Calculated properties

Crystal  Space group  System  Theory  Result
Ca₃Hf₂ZrN₆  C2/m  -  DFT (r2SCAN)  m*h,b 0.41 m0; hole eff. mass (a direction) 0.42 m0; hole effective mass perpendicular to the ab plane 0.96 m0
lithium zinc phosphide (LiZnP)  P6₃mc  -  DFT-PBEsol  enthalpy of formation -0.53 eV/atom
SrSbF5  Pbcm  (010) surface, ending in 2 F over Sb, from the bulk band edges  hybrid DFT (HSE06)  E_vac − E_VBM 7.91 eV
ScTe  Fm-3m  -  DFT (r2SCAN)  enthalpy of formation -1.26 eV/atom
LiInPaCl₆  P3̄1c  -  r²SCAN+rVV10  V/N 29.6 Å^3/atom
CaMg2P2O8  R-3  -  SevenNet-0 (machine-learned potential)  min. optical phonon freq. at Γ (imag. as negative) -93.56 cm-1
Cu₂ZnSnSe₃S  Cm  -  DFT (r2SCAN)  Cu 3d partial density of states at the Fermi level per eV per Cu atom 0.004; Zn 3d partial density of states at the Fermi level per eV per Zn atom 0.00; Sn 5s partial density of states at the Fermi level per eV per Sn atom 0.00; Sn 5p partial density of states at the Fermi level per eV per Sn atom 0.00; Se 4p partial density of states at the Fermi level per eV per Se atom 0.003; S 3p partial density of states at the Fermi level per eV per S atom 0.002
Sc2FeSn6  Cmmm  -  DFT (r2SCAN)  max. atomic-sphere spin moment ms 2.48 μB